DFT results

Sc5Ni (P6_3/mmc, #194) was studied in PBEsol+DMFT, where its largest screened d-shell local moment in the paramagnetic phase equals 0.030 μB, its maximum equal-time d-shell moment equals 1.010 μB and its quasiparticle mass enhancement 1/Z equals 1.009.

Within PBEsol+DMFT, Zr2Ni12Si7 (P-3, #147) is found to have a largest screened d-shell local moment in the paramagnetic phase of 0.063 μB and a maximum equal-time d-shell moment of 0.991 μB.

Hf2Ir2Co2InGa (P-4m2, #115) was studied in PBEsol+DMFT, where its largest screened d-shell local moment in the paramagnetic phase equals 0.744 μB and its maximum equal-time d-shell moment equals 1.530 μB.

Within PBEsol+DMFT, C12H12Br4CuN2 (P-1) (-0.8% biaxial strain in the (100) plane) is found to have a largest screened d-shell local moment in the paramagnetic phase of 0.242 μB and a maximum equal-time d-shell moment of 0.563 μB.

The point defect V_Co^{0} in CaCoMnGe2 (I-4m2, #119) (25-atom host supercell) was studied in PBEsol+DMFT, where its largest screened d-shell local moment in the paramagnetic phase equals 2.792 μB and its maximum equal-time d-shell moment equals 3.135 μB.

A free-standing 2D crystal of CoBr2 (P-3m1, #164) (4L) was studied in PBEsol+DMFT, where its largest screened d-shell local moment in the paramagnetic phase equals 2.896 μB and its maximum equal-time d-shell moment equals 2.915 μB.

Within PBEsol+DMFT, the (110) face of Fe3Co2Ni (P4mm, #99) (d_slab = 6.9 Å) is found to have a largest screened d-shell local moment in the paramagnetic phase of 2.603 μB and a maximum equal-time d-shell moment of 2.799 μB.

Within PBEsol+DMFT, NiWO4 (P2/c) (at 6 GPa) is found to have a largest screened d-shell local moment in the paramagnetic phase of 1.815 μB and a maximum equal-time d-shell moment of 1.871 μB.